Calculated properties

With HSE06 hybrid DFT, we obtain for AuCuSc2O4 [P-6m2] (at 4 GPa) a min. optical phonon freq. at Γ (imag. as negative) of 46.70 cm-1.